First-principles data

Within r2SCAN-L, PbV₂ (space group I4/mmm) is found to have a unit cell volume of 100.6 Å³ and a number of atoms in the cell of 6.

Cu₃PSe₂S₂ (space group Pmn2₁) was studied in r2SCAN+rVV10, where its unit cell volume (16 atoms) equals 295.2 Å³.